First-principles data

According to r²SCAN, tungstenite (WS2) [No. 194] has a temperature coefficient of the conduction band edge at 300 K (fixed lattice) of -0.18 meV/K, a zero-point renormalization of the conduction band minimum at fixed lattice parameters of -33 meV and a conduction band edge shift at 300 K (fixed lattice) of -66 meV. According to r²SCAN, orthorhombic-I HfO2 has a fixed-lattice dE_VBM/dT at 300 K of 0.47 meV/K, a fixed-lattice zero-point renormalisation of the valence band edge of 281 meV and a VBM renormalization at 300 K without thermal expansion of 362 meV. At the r²SCAN level, InPSe3S [No. 1] shows a temperature coefficient of the conduction band edge at 300 K (fixed lattice) of -0.49 meV/K, a zero-point renormalization of the conduction band minimum at fixed lattice parameters of -73 meV and a conduction band edge shift at 300 K (fixed lattice) of -181 meV. At the r²SCAN level, GaSb shows a fixed-lattice dE_VBM/dT at 300 K of 0.12 meV/K, a fixed-lattice zero-point renormalisation of the valence band edge of 13 meV and a VBM renormalization at 300 K without thermal expansion of 42 meV. At the r²SCAN level, Ga4SiO8 [No. 12] shows a fixed-lattice dE_VBM/dT at 300 K of 0.36 meV/K, a fixed-lattice zero-point renormalisation of the valence band edge of 426 meV and a VBM renormalization at 300 K without thermal expansion of 481 meV. At the r²SCAN level, Ag2ZnSnS4 [I-42m] shows a fixed-lattice dE_VBM/dT at 300 K of -0.02 meV/K, a fixed-lattice zero-point renormalisation of the valence band edge of 32 meV and a VBM renormalization at 300 K without thermal expansion of 16 meV.